Within rVV10, monoclinic Pt3Te2Se4 (Cm, no. 8) is found to have a bulk modulus B0 of 56 GPa.